DFT results

LiSn in Imma was studied in r²SCAN, where its unit-cell volume equals 331.0 Å³, its number of formula units Z equals 8 and its volume per atom equals 20.69 Å³. Within PET-MAD-S 1.6 (machine-learned potential), CuAu-I ordered InGaAs2 in P-4m2 is found to have a unit-cell volume of 102.3 Å³ and a number of atoms in the cell of 4. B2 CsI was studied in PET-MAD (a learned potential that was trained on r2SCAN), at its own relaxed structure and not DFT's, where its unit-cell volume equals 97.12 Å³ and its number of formula units Z equals 1. Within r²SCAN, Li3SbS4 in I-43m is found to have a unit-cell volume of 319.8 Å³ and a number of atoms in the cell of 16.